Calculated properties

Within r²SCAN+rVV10, La5Pt2N2 [Ima2] is found to have a ⟨V_Bader⟩(La) of 23.8 Å³, a ⟨V_Bader⟩(Pt) of 37.4 Å³ and a ⟨V_Bader⟩(N) of 17.1 Å³.